DFT results

formula & symmetry & theory & remark & result \\
\hline
LaAsP4 & #11 & HSE06 with spin–orbit coupling & - & lowest principal conductivity over scattering time at 600 K without doping 0.0074 ×10¹⁸ per Ω m s; lowest principal conductivity over scattering time at 900 K without doping 0.12 ×10¹⁸ per Ω m s \\
stannite Cu2HgSnS4 & - & r2SCAN with spin–orbit coupling & The undoped crystal's own electrons and holes change the coefficient by 10 μV/K or more up to 10¹⁹ per cm³ at 300 K, up to 10²⁰ at 600 K and up to 10²⁰ at 900 K, and the second set's often at heavier doping and lower temperature too. Those values, of which some even have their sign reversed, hang on the gap, and on giving electrons and holes the same relaxation time. r2SCAN usually makes a gap too narrow. HSE06 gives these bands a gap of 0.70 eV & a-axis electrical conductivity per relaxation time σ/τ of the undoped material at 300 K 0.49 ×10¹⁸ per Ω m s; a-axis electrical conductivity per relaxation time σ/τ of the undoped material at 600 K 1.6 ×10¹⁸ per Ω m s; a-axis electrical conductivity per relaxation time σ/τ of the undoped material at 900 K 3.2 ×10¹⁸ per Ω m s; undoped electrical conductivity over relaxation time along the c axis at 300 K 0.77 ×10¹⁸ per Ω m s; undoped electrical conductivity over relaxation time along the c axis at 600 K 2.1 ×10¹⁸ per Ω m s; undoped electrical conductivity over relaxation time along the c axis at 900 K 4.0 ×10¹⁸ per Ω m s \\
MgHg4S5 & #119 & r2SCAN with spin–orbit coupling & The undoped crystal's own electrons and holes change the coefficient by 10 μV/K or more up to 10¹⁹ per cm³ at 600 K and up to 10¹⁹ at 900 K, and the second set's often at heavier doping and lower temperature too. Those values, of which some even have their sign reversed, hang on the gap, and on giving electrons and holes the same relaxation time. r2SCAN usually makes a gap too narrow & a-axis electrical conductivity per relaxation time σ/τ of the undoped material at 300 K 0.0015 ×10¹⁸ per Ω m s; a-axis electrical conductivity per relaxation time σ/τ of the undoped material at 600 K 0.14 ×10¹⁸ per Ω m s; a-axis electrical conductivity per relaxation time σ/τ of the undoped material at 900 K 0.73 ×10¹⁸ per Ω m s; undoped electrical conductivity over relaxation time along the c axis at 300 K 0.0010 ×10¹⁸ per Ω m s; undoped electrical conductivity over relaxation time along the c axis at 600 K 0.097 ×10¹⁸ per Ω m s; undoped electrical conductivity over relaxation time along the c axis at 900 K 0.51 ×10¹⁸ per Ω m s \\
Y3WB7 & Cmcm & r2SCAN with spin–orbit coupling & The undoped crystal's own electrons and holes change the coefficient by 10 μV/K or more up to 10²¹ per cm³ at 300 K, up to 10²¹ at 600 K and up to 10²¹ at 900 K, and the second set's often at heavier doping and lower temperature too. Those values, of which some even have their sign reversed, hang on the overlap, and on giving electrons and holes the same relaxation time. r2SCAN can close a real gap. HSE06 gives these bands no gap & undoped electrical conductivity over relaxation time along the c axis at 300 K 34 ×10¹⁸ per Ω m s; undoped electrical conductivity over relaxation time along the c axis at 600 K 42 ×10¹⁸ per Ω m s; undoped electrical conductivity over relaxation time along the c axis at 900 K 49 ×10¹⁸ per Ω m s \\
CuGa2AsTe2 & #119 & r2SCAN with spin–orbit coupling & The undoped crystal's own electrons and holes change the coefficient by 10 μV/K or more up to 10¹⁹ per cm³ at 600 K and up to 10¹⁹ at 900 K, and the second set's often at heavier doping and lower temperature too. Those values, of which some even have their sign reversed, hang on the gap, and on giving electrons and holes the same relaxation time. r2SCAN usually makes a gap too narrow. HSE06 gives these bands a gap of 0.77 eV & a-axis electrical conductivity per relaxation time σ/τ of the undoped material at 300 K 0.0029 ×10¹⁸ per Ω m s; a-axis electrical conductivity per relaxation time σ/τ of the undoped material at 600 K 0.15 ×10¹⁸ per Ω m s; a-axis electrical conductivity per relaxation time σ/τ of the undoped material at 900 K 0.97 ×10¹⁸ per Ω m s; undoped electrical conductivity over relaxation time along the c axis at 600 K 0.12 ×10¹⁸ per Ω m s; undoped electrical conductivity over relaxation time along the c axis at 900 K 0.71 ×10¹⁸ per Ω m s \\
Sc2GeSe4 & #227 & r2SCAN with spin–orbit coupling & The undoped crystal's own electrons and holes change the coefficient by 10 μV/K or more up to 10¹⁸ per cm³ at 600 K and up to 10¹⁹ at 900 K, and the second set's often at heavier doping and lower temperature too. Those values hang on the gap, and on giving electrons and holes the same relaxation time. r2SCAN usually makes a gap too narrow. HSE06 gives these bands a gap of 1.19 eV & ratio of electrical conductivity to relaxation time at 600 K without doping 0.0089 ×10¹⁸ per Ω m s; ratio of electrical conductivity to relaxation time at 900 K without doping 0.22 ×10¹⁸ per Ω m s \\
YbZnSn & #186 & r2SCAN with spin–orbit coupling & The undoped crystal's own electrons and holes change the coefficient by 10 μV/K or more up to 10²¹ per cm³ at 300 K, up to 10²¹ at 600 K and up to 10²¹ at 900 K, and the second set's often at heavier doping and lower temperature too. Those values, of which some even have their sign reversed, hang on the overlap, and on giving electrons and holes the same relaxation time. r2SCAN can close a real gap & ratio of electrical conductivity to relaxation time at 300 K without doping 80 ×10¹⁸ per Ω m s; ratio of electrical conductivity to relaxation time at 600 K without doping 130 ×10¹⁸ per Ω m s; ratio of electrical conductivity to relaxation time at 900 K without doping 170 ×10¹⁸ per Ω m s \\
Sc2Te3 & #12 & HSE06 with spin–orbit coupling & - & ratio of electrical conductivity to relaxation time at 300 K without doping 0.021 ×10¹⁸ per Ω m s; ratio of electrical conductivity to relaxation time at 600 K without doping 0.56 ×10¹⁸ per Ω m s; ratio of electrical conductivity to relaxation time at 900 K without doping 2.1 ×10¹⁸ per Ω m s \\
ErBi2O4Br & #123 & r2SCAN with spin–orbit coupling & - & a-axis electrical conductivity per relaxation time σ/τ of the undoped material at 900 K 0.00029 ×10¹⁸ per Ω m s; undoped electrical conductivity over relaxation time along the c axis at 900 K 0.00018 ×10¹⁸ per Ω m s \\
Zr2Pt2AlSb & I-42d & r2SCAN with spin–orbit coupling & The undoped crystal's own electrons and holes change the coefficient by 10 μV/K or more up to 10¹⁸ per cm³ at 900 K, and the second set's often at heavier doping and lower temperature too. Those values hang on the gap, and on giving electrons and holes the same relaxation time. HSE06 gives these bands a gap of 1.33 eV & a-axis electrical conductivity per relaxation time σ/τ of the undoped material at 600 K 0.00020 ×10¹⁸ per Ω m s; a-axis electrical conductivity per relaxation time σ/τ of the undoped material at 900 K 0.014 ×10¹⁸ per Ω m s; undoped electrical conductivity over relaxation time along the c axis at 600 K 0.00016 ×10¹⁸ per Ω m s; undoped electrical conductivity over relaxation time along the c axis at 900 K 0.010 ×10¹⁸ per Ω m s \\
La4N2S3 & #58 & HSE06 with spin–orbit coupling & - & ratio of electrical conductivity to relaxation time at 900 K without doping 3.9e-05 ×10¹⁸ per Ω m s \\
CrB-type SrSi & Cmcm & r2SCAN with spin–orbit coupling & The undoped crystal's own electrons and holes change the coefficient by 10 μV/K or more up to 10²¹ per cm³ at 300 K, up to 10²¹ at 600 K and up to 10²¹ at 900 K, and the second set's often at heavier doping and lower temperature too. Those values, of which some even have their sign reversed, hang on the overlap, and on giving electrons and holes the same relaxation time. r2SCAN can close a real gap & a-axis electrical conductivity per relaxation time σ/τ of the undoped material at 300 K 91 ×10¹⁸ per Ω m s; a-axis electrical conductivity per relaxation time σ/τ of the undoped material at 600 K 91 ×10¹⁸ per Ω m s; a-axis electrical conductivity per relaxation time σ/τ of the undoped material at 900 K 93 ×10¹⁸ per Ω m s; σ_b/τ (undoped, 300 K) 42 ×10¹⁸ per Ω m s; σ_b/τ (undoped, 600 K) 43 ×10¹⁸ per Ω m s; σ_b/τ (undoped, 900 K) 44 ×10¹⁸ per Ω m s \\
Cu2Ga2Te3Se & C2 & r2SCAN with spin–orbit coupling & The undoped crystal's own electrons and holes change the coefficient by 10 μV/K or more up to 10¹⁹ per cm³ at 900 K, and the second set's often at heavier doping and lower temperature too. Those values hang on the gap, and on giving electrons and holes the same relaxation time. r2SCAN usually makes a gap too narrow. HSE06 gives these bands a gap of 1.19 eV & ratio of electrical conductivity to relaxation time at 300 K without doping 1.1e-05 ×10¹⁸ per Ω m s; ratio of electrical conductivity to relaxation time at 600 K without doping 0.0096 ×10¹⁸ per Ω m s; ratio of electrical conductivity to relaxation time at 900 K without doping 0.13 ×10¹⁸ per Ω m s \\
SnS & #63 & HSE06 with spin–orbit coupling & - & a-axis electrical conductivity per relaxation time σ/τ of the undoped material at 900 K 0.0036 ×10¹⁸ per Ω m s; σ_b/τ (undoped, 900 K) 0.0046 ×10¹⁸ per Ω m s; undoped electrical conductivity over relaxation time along the c axis at 900 K 0.0021 ×10¹⁸ per Ω m s \\
HgZnS2 & #115 & r2SCAN with spin–orbit coupling & The undoped crystal's own electrons and holes change the coefficient by 10 μV/K or more up to 10¹⁸ per cm³ at 900 K, and the second set's often at heavier doping and lower temperature too. Those values hang on the gap, and on giving electrons and holes the same relaxation time. r2SCAN usually makes a gap too narrow. HSE06 gives these bands a gap of 1.54 eV & ratio of electrical conductivity to relaxation time at 600 K without doping 0.00072 ×10¹⁸ per Ω m s; ratio of electrical conductivity to relaxation time at 900 K without doping 0.024 ×10¹⁸ per Ω m s \\
BaLaCuTeS2 & #63 & r2SCAN with spin–orbit coupling & The undoped crystal's own electrons and holes change the coefficient by 10 μV/K or more up to 10¹⁸ per cm³ at 900 K, and the second set's often at heavier doping and lower temperature too. Those values hang on the gap, and on giving electrons and holes the same relaxation time. r2SCAN usually makes a gap too narrow. HSE06 gives these bands a gap of 1.60 eV & ratio of electrical conductivity to relaxation time at 600 K without doping 6.6e-05 ×10¹⁸ per Ω m s; ratio of electrical conductivity to relaxation time at 900 K without doping 0.0052 ×10¹⁸ per Ω m s \\
AgInTeSe & #24 & r2SCAN with spin–orbit coupling & The undoped crystal's own electrons and holes change the coefficient by 10 μV/K or more up to 10¹⁸ per cm³ at 600 K and up to 10¹⁹ at 900 K, and the second set's often at heavier doping and lower temperature too. Those values, of which some even have their sign reversed, hang on the gap, and on giving electrons and holes the same relaxation time. r2SCAN usually makes a gap too narrow. HSE06 gives these bands a gap of 0.81 eV & a-axis electrical conductivity per relaxation time σ/τ of the undoped material at 300 K 0.00078 ×10¹⁸ per Ω m s; a-axis electrical conductivity per relaxation time σ/τ of the undoped material at 600 K 0.084 ×10¹⁸ per Ω m s; a-axis electrical conductivity per relaxation time σ/τ of the undoped material at 900 K 0.49 ×10¹⁸ per Ω m s; σ_b/τ (undoped, 300 K) 0.00066 ×10¹⁸ per Ω m s; σ_b/τ (undoped, 600 K) 0.073 ×10¹⁸ per Ω m s; σ_b/τ (undoped, 900 K) 0.43 ×10¹⁸ per Ω m s \\
AuAlTe2 & #49 & r2SCAN with spin–orbit coupling & - & ratio of electrical conductivity to relaxation time at 600 K without doping 9e-05 ×10¹⁸ per Ω m s; ratio of electrical conductivity to relaxation time at 900 K without doping 0.0054 ×10¹⁸ per Ω m s \\
In2Te2S & #44 & HSE06 with spin–orbit coupling & - & ratio of electrical conductivity to relaxation time at 900 K without doping 0.00015 ×10¹⁸ per Ω m s \\
Sn3SeS3 & #11 & HSE06 with spin–orbit coupling & - & electrical conductivity per relaxation time σ/τ of the undoped material in its most conductive direction at 300 K 0.067 ×10¹⁸ per Ω m s; electrical conductivity per relaxation time σ/τ of the undoped material in its most conductive direction at 600 K 0.86 ×10¹⁸ per Ω m s; electrical conductivity per relaxation time σ/τ of the undoped material in its most conductive direction at 900 K 2.6 ×10¹⁸ per Ω m s; σ_2/τ (undoped, 300 K) 0.037 ×10¹⁸ per Ω m s; σ_2/τ (undoped, 600 K) 0.66 ×10¹⁸ per Ω m s; σ_2/τ (undoped, 900 K) 2.4 ×10¹⁸ per Ω m s \\
Cu2CdGeSe2S2 & #42 & r2SCAN with spin–orbit coupling & The undoped crystal's own electrons and holes change the coefficient by 10 μV/K or more up to 10¹⁸ per cm³ at 600 K and up to 10¹⁹ at 900 K, and the second set's often at heavier doping and lower temperature too. Those values, of which some even have their sign reversed, hang on the gap, and on giving electrons and holes the same relaxation time. r2SCAN usually makes a gap too narrow. HSE06 gives these bands a gap of 1.19 eV & undoped electrical conductivity over relaxation time along the c axis at 300 K 0.00020 ×10¹⁸ per Ω m s; undoped electrical conductivity over relaxation time along the c axis at 600 K 0.058 ×10¹⁸ per Ω m s; undoped electrical conductivity over relaxation time along the c axis at 900 K 0.47 ×10¹⁸ per Ω m s \\
Mo3Te2S4 & #156 & HSE06 with spin–orbit coupling & - & a-axis electrical conductivity per relaxation time σ/τ of the undoped material at 300 K 47 ×10¹⁸ per Ω m s; a-axis electrical conductivity per relaxation time σ/τ of the undoped material at 600 K 47 ×10¹⁸ per Ω m s; a-axis electrical conductivity per relaxation time σ/τ of the undoped material at 900 K 49 ×10¹⁸ per Ω m s \\
orthorhombic Ca2Ge & - & HSE06 with spin–orbit coupling & - & a-axis electrical conductivity per relaxation time σ/τ of the undoped material at 600 K 0.0046 ×10¹⁸ per Ω m s; a-axis electrical conductivity per relaxation time σ/τ of the undoped material at 900 K 0.091 ×10¹⁸ per Ω m s; σ_b/τ (undoped, 600 K) 0.0045 ×10¹⁸ per Ω m s; σ_b/τ (undoped, 900 K) 0.086 ×10¹⁸ per Ω m s; undoped electrical conductivity over relaxation time along the c axis at 600 K 0.0016 ×10¹⁸ per Ω m s; undoped electrical conductivity over relaxation time along the c axis at 900 K 0.040 ×10¹⁸ per Ω m s \\
BaNi2P4 & Immm & r2SCAN with spin–orbit coupling & The undoped crystal's own electrons and holes change the coefficient by 10 μV/K or more up to 10²¹ per cm³ at 300 K, up to 10²¹ at 600 K and up to 10²¹ at 900 K, and the second set's often at heavier doping and lower temperature too. Those values hang on the overlap, and on giving electrons and holes the same relaxation time. r2SCAN can close a real gap. HSE06 gives these bands no gap & ratio of electrical conductivity to relaxation time at 300 K without doping 250 ×10¹⁸ per Ω m s; ratio of electrical conductivity to relaxation time at 600 K without doping 250 ×10¹⁸ per Ω m s; ratio of electrical conductivity to relaxation time at 900 K without doping 250 ×10¹⁸ per Ω m s \\
LiBaGe2 & Pnma & HSE06 with spin–orbit coupling & - & ratio of electrical conductivity to relaxation time at 300 K without doping 190 ×10¹⁸ per Ω m s; ratio of electrical conductivity to relaxation time at 600 K without doping 190 ×10¹⁸ per Ω m s; ratio of electrical conductivity to relaxation time at 900 K without doping 190 ×10¹⁸ per Ω m s \\
Ta2PdSe6 & #12 & r2SCAN with spin–orbit coupling & The undoped crystal's own electrons and holes change the coefficient by 10 μV/K or more up to 10²⁰ per cm³ at 300 K, up to 10²⁰ at 600 K and up to 10²¹ at 900 K, and the second set's often at heavier doping and lower temperature too. Those values, of which some even have their sign reversed, hang on the overlap, and on giving electrons and holes the same relaxation time. r2SCAN can close a real gap & electrical conductivity per relaxation time σ/τ of the undoped material in its most conductive direction at 300 K 130 ×10¹⁸ per Ω m s; electrical conductivity per relaxation time σ/τ of the undoped material in its most conductive direction at 600 K 130 ×10¹⁸ per Ω m s; electrical conductivity per relaxation time σ/τ of the undoped material in its most conductive direction at 900 K 140 ×10¹⁸ per Ω m s; σ_2/τ (undoped, 300 K) 16 ×10¹⁸ per Ω m s; σ_2/τ (undoped, 600 K) 16 ×10¹⁸ per Ω m s; σ_2/τ (undoped, 900 K) 15 ×10¹⁸ per Ω m s \\
In2Te5 & #12 & r2SCAN with spin–orbit coupling & The undoped crystal's own electrons and holes change the coefficient by 10 μV/K or more up to 10¹⁹ per cm³ at 900 K, and the second set's often at heavier doping and lower temperature too. Those values hang on the gap, and on giving electrons and holes the same relaxation time. r2SCAN usually makes a gap too narrow & electrical conductivity per relaxation time σ/τ of the undoped material in its most conductive direction at 600 K 0.0029 ×10¹⁸ per Ω m s; electrical conductivity per relaxation time σ/τ of the undoped material in its most conductive direction at 900 K 0.079 ×10¹⁸ per Ω m s; σ_2/τ (undoped, 600 K) 0.0028 ×10¹⁸ per Ω m s; σ_2/τ (undoped, 900 K) 0.073 ×10¹⁸ per Ω m s; lowest principal conductivity over scattering time at 600 K without doping 0.0014 ×10¹⁸ per Ω m s; lowest principal conductivity over scattering time at 900 K without doping 0.040 ×10¹⁸ per Ω m s \\
TaPtS5 & #63 & HSE06 with spin–orbit coupling & - & a-axis electrical conductivity per relaxation time σ/τ of the undoped material at 300 K 260 ×10¹⁸ per Ω m s; a-axis electrical conductivity per relaxation time σ/τ of the undoped material at 600 K 260 ×10¹⁸ per Ω m s; a-axis electrical conductivity per relaxation time σ/τ of the undoped material at 900 K 270 ×10¹⁸ per Ω m s \\
Cu2AuAsSe4 & #121 & r2SCAN with spin–orbit coupling & The undoped crystal's own electrons and holes change the coefficient by 10 μV/K or more up to 10²¹ per cm³ at 300 K, up to 10²¹ at 600 K and up to 10²¹ at 900 K, and the second set's often at heavier doping and lower temperature too. Those values hang on the overlap, and on giving electrons and holes the same relaxation time. r2SCAN can close a real gap & a-axis electrical conductivity per relaxation time σ/τ of the undoped material at 300 K 35 ×10¹⁸ per Ω m s; a-axis electrical conductivity per relaxation time σ/τ of the undoped material at 600 K 39 ×10¹⁸ per Ω m s; a-axis electrical conductivity per relaxation time σ/τ of the undoped material at 900 K 46 ×10¹⁸ per Ω m s; undoped electrical conductivity over relaxation time along the c axis at 300 K 34 ×10¹⁸ per Ω m s; undoped electrical conductivity over relaxation time along the c axis at 600 K 36 ×10¹⁸ per Ω m s; undoped electrical conductivity over relaxation time along the c axis at 900 K 40 ×10¹⁸ per Ω m s \\
Cu2CdGeTeS3 & #8 & r2SCAN with spin–orbit coupling & The undoped crystal's own electrons and holes change the coefficient by 10 μV/K or more up to 10¹⁸ per cm³ at 600 K and up to 10¹⁹ at 900 K, and the second set's often at heavier doping and lower temperature too. Those values, of which some even have their sign reversed, hang on the gap, and on giving electrons and holes the same relaxation time. r2SCAN usually makes a gap too narrow. HSE06 gives these bands a gap of 1.17 eV & ratio of electrical conductivity to relaxation time at 300 K without doping 0.00011 ×10¹⁸ per Ω m s; ratio of electrical conductivity to relaxation time at 600 K without doping 0.041 ×10¹⁸ per Ω m s; ratio of electrical conductivity to relaxation time at 900 K without doping 0.37 ×10¹⁸ per Ω m s \\
AgSnSeF & P4/nmm & HSE06 with spin–orbit coupling & - & ratio of electrical conductivity to relaxation time at 900 K without doping 0.0020 ×10¹⁸ per Ω m s \\
Ga2Te3 & #9 & HSE06 with spin–orbit coupling & - & electrical conductivity per relaxation time σ/τ of the undoped material in its most conductive direction at 600 K 0.00010 ×10¹⁸ per Ω m s; electrical conductivity per relaxation time σ/τ of the undoped material in its most conductive direction at 900 K 0.0084 ×10¹⁸ per Ω m s; σ_2/τ (undoped, 600 K) 5.7e-05 ×10¹⁸ per Ω m s; σ_2/τ (undoped, 900 K) 0.0051 ×10¹⁸ per Ω m s; lowest principal conductivity over scattering time at 600 K without doping 3.8e-05 ×10¹⁸ per Ω m s; lowest principal conductivity over scattering time at 900 K without doping 0.0035 ×10¹⁸ per Ω m s \\